Electrons in ThGeO4 (I41/amd) was studied in r²SCAN + spin-orbit coupling, where its Seebeck coefficient at room temperature and a carrier concentration of 1e+18 cm⁻³ equals -416 μV K⁻¹, its Seebeck coefficient at room temperature and a carrier concentration of 1e+19 cm⁻³ equals -225 μV K⁻¹ and its Seebeck coefficient at room temperature and a carrier concentration of 1e+20 cm⁻³ equals -76 μV K⁻¹.

Within r²SCAN + spin-orbit coupling, conduction electrons in KZnCO<sub>3</sub>F (#188) is found to have a Seebeck coefficient at room temperature and a carrier concentration of 1e+18 cm⁻³ of -426 μV K⁻¹, a Seebeck coefficient at room temperature and a carrier concentration of 1e+19 cm⁻³ of -233 μV K⁻¹ and a Seebeck coefficient at room temperature and a carrier concentration of 1e+20 cm⁻³ of -79 μV K⁻¹.

Holes in SnCdCa (#189) was studied in r²SCAN + spin-orbit coupling (remark: The undoped crystal's own electrons and holes change the coefficient by 10 μV/K or more up to 10²⁰ per cm³ at 300 K, up to 10²⁰ at 600 K and up to 10²⁰ at 900 K, and the second set's often at heavier doping and lower temperature too. Those values, of which some even have their sign reversed, hang on the overlap, and on giving electrons and holes the same relaxation time. r2SCAN can close a real gap. HSE06 gives these bands no gap), where its Seebeck coefficient at room temperature and a carrier concentration of 1e+18 cm⁻³ equals -69 μV K⁻¹, its Seebeck coefficient at room temperature and a carrier concentration of 1e+19 cm⁻³ equals -68 μV K⁻¹, its Seebeck coefficient at room temperature and a carrier concentration of 1e+20 cm⁻³ equals -60 μV K⁻¹ and its Seebeck coefficient at room temperature and a carrier concentration of 1e+21 cm⁻³ equals 20 μV K⁻¹.

Holes in half-Heusler AgMgSb was studied in r²SCAN + spin-orbit coupling (remark: The undoped crystal's own electrons and holes change the coefficient by 10 μV/K or more up to 10²¹ per cm³ at 300 K, up to 10²¹ at 600 K and up to 10²¹ at 900 K, and the second set's often at heavier doping and lower temperature too. Those values hang on the overlap, and on giving electrons and holes the same relaxation time. r2SCAN can close a real gap. HSE06 gives these bands no gap), where its Seebeck coefficient at room temperature and a carrier concentration of 1e+18 cm⁻³ equals 0 μV K⁻¹, its Seebeck coefficient at room temperature and a carrier concentration of 1e+19 cm⁻³ equals 1 μV K⁻¹, its Seebeck coefficient at room temperature and a carrier concentration of 1e+20 cm⁻³ equals 2 μV K⁻¹ and its Seebeck coefficient at room temperature and a carrier concentration of 1e+21 cm⁻³ equals 8 μV K⁻¹.

Holes in SrLa2Se4 (I-42d) was studied in HSE06 + spin-orbit coupling, where its Seebeck coefficient at room temperature and a carrier concentration of 1e+18 cm⁻³ equals 488 μV K⁻¹, its Seebeck coefficient at room temperature and a carrier concentration of 1e+19 cm⁻³ equals 295 μV K⁻¹, its Seebeck coefficient at room temperature and a carrier concentration of 1e+20 cm⁻³ equals 139 μV K⁻¹ and its Seebeck coefficient at room temperature and a carrier concentration of 1e+21 cm⁻³ equals 64 μV K⁻¹.

Conduction electrons in Pt<sub>4</sub>Zr<sub>2</sub>HfSb<sub>4</sub> (#121) was studied in r²SCAN + spin-orbit coupling (remark: The undoped crystal's own electrons and holes change the coefficient by 10 μV/K or more up to 10¹⁸ per cm³ at 900 K, and the second set's often at heavier doping and lower temperature too. Those values hang on the gap, and on giving electrons and holes the same relaxation time. HSE06 gives these bands a gap of 1.15 eV), where its Seebeck coefficient at room temperature and a carrier concentration of 1e+18 cm⁻³ equals -375 μV K⁻¹, its Seebeck coefficient at room temperature and a carrier concentration of 1e+19 cm⁻³ equals -188 μV K⁻¹, its Seebeck coefficient at room temperature and a carrier concentration of 1e+20 cm⁻³ equals -74 μV K⁻¹ and its Seebeck coefficient at room temperature and a carrier concentration of 1e+21 cm⁻³ equals -53 μV K⁻¹.

Within HSE06 + spin-orbit coupling, electrons in BaSr2Ti2O7 (I4/mmm) is found to have a Seebeck coefficient at room temperature and a carrier concentration of 1e+18 cm⁻³ of -526 μV K⁻¹, a Seebeck coefficient at room temperature and a carrier concentration of 1e+19 cm⁻³ of -329 μV K⁻¹, a Seebeck coefficient at room temperature and a carrier concentration of 1e+20 cm⁻³ of -147 μV K⁻¹ and a Seebeck coefficient at room temperature and a carrier concentration of 1e+21 cm⁻³ of -26 μV K⁻¹.

Within HSE06 + spin-orbit coupling, electrons in Rb4H4Te2O10·10H2O (P-1) is found to have a Seebeck coefficient at room temperature and a carrier concentration of 1e+18 cm⁻³ of -461 μV K⁻¹, a Seebeck coefficient at room temperature and a carrier concentration of 1e+19 cm⁻³ of -266 μV K⁻¹, a Seebeck coefficient at room temperature and a carrier concentration of 1e+20 cm⁻³ of -103 μV K⁻¹ and a Seebeck coefficient at room temperature and a carrier concentration of 1e+21 cm⁻³ of -22 μV K⁻¹.

Within r²SCAN + spin-orbit coupling, conduction electrons in LiNa<sub>2</sub>K<sub>3</sub>TeO<sub>6</sub> (#9) is found to have a Seebeck coefficient at room temperature and a carrier concentration of 1e+18 cm⁻³ of -395 μV K⁻¹, a Seebeck coefficient at room temperature and a carrier concentration of 1e+19 cm⁻³ of -205 μV K⁻¹ and a Seebeck coefficient at room temperature and a carrier concentration of 1e+20 cm⁻³ of -65 μV K⁻¹.

Electrons in In3AsTe3 (Cm) was studied in HSE06 + spin-orbit coupling, where its Seebeck coefficient at room temperature and a carrier concentration of 1e+18 cm⁻³ equals -188 μV K⁻¹ and its Seebeck coefficient at room temperature and a carrier concentration of 1e+19 cm⁻³ equals -64 μV K⁻¹.

Holes in HfAl4C4 (P-3m1) was studied in r²SCAN + spin-orbit coupling (remark: The undoped crystal's own electrons and holes change the coefficient by 10 μV/K or more up to 10²¹ per cm³ at 300 K, up to 10²¹ at 600 K and up to 10²¹ at 900 K, and the second set's often at heavier doping and lower temperature too. Those values, of which some even have their sign reversed, hang on the overlap, and on giving electrons and holes the same relaxation time. r2SCAN can close a real gap), where its Seebeck coefficient at room temperature and a carrier concentration of 1e+18 cm⁻³ equals 1 μV K⁻¹, its Seebeck coefficient at room temperature and a carrier concentration of 1e+19 cm⁻³ equals 1 μV K⁻¹, its Seebeck coefficient at room temperature and a carrier concentration of 1e+20 cm⁻³ equals 2 μV K⁻¹ and its Seebeck coefficient at room temperature and a carrier concentration of 1e+21 cm⁻³ equals 5 μV K⁻¹.

Within HSE06 + spin-orbit coupling, holes in ZrCaN<sub>2</sub> (#166) is found to have a Seebeck coefficient at room temperature and a carrier concentration of 1e+18 cm⁻³ of 455 μV K⁻¹, a Seebeck coefficient at room temperature and a carrier concentration of 1e+19 cm⁻³ of 267 μV K⁻¹, a Seebeck coefficient at room temperature and a carrier concentration of 1e+20 cm⁻³ of 112 μV K⁻¹ and a Seebeck coefficient at room temperature and a carrier concentration of 1e+21 cm⁻³ of 35 μV K⁻¹.